Simulation summary

| compound | space group | method | result |
|---|---|---|---|
| manganese indium fluoride Mn3In2F8 | C2/m, monoclinic | r2SCAN+U+rVV10 | hole DOS effective mass 5.3 m_e; effective density of states at the valence band edge at 300 K 3.1e+20 cm^-3; spacing between the uppermost valence band and the next one of like spin 0.08 eV |
| La2SiO4I2 | P-1, triclinic | r2SCAN+rVV10 | hole DOS effective mass 3.0 m_e; effective density of states at the valence band edge at 300 K 1.3e+20 cm^-3; energy separation between the two highest valence bands 0.02 eV |
| C6H10Cu4I4N8S2 | P-1, triclinic | r2SCAN+rVV10 | hole DOS effective mass 7.8 m_e; effective density of states at the valence band edge at 300 K 5.5e+20 cm^-3; energy separation between the two highest valence bands 0.16 eV |
| Tl2ThAs2O6 | C2/m, monoclinic | r2SCAN+rVV10 | hole DOS effective mass 1.3 m_e; effective density of states at the valence band edge at 300 K 3.7e+19 cm^-3; energy separation between the two highest valence bands 0.42 eV |